Computed values

Q: What does PBEsol give for VCrFe4Pt18 (I4/mmm) (remark: not the ground state)?
A: The cell volume V is 690.9 Å³ and the number of formula units Z is 2.

Q: What does PBE+U give for Sr2Nd2Mn3O10 (I4/mmm)?
A: The cell volume V (34 atoms) is 425.3 Å³ and the volume per atom is 12.51 Å³.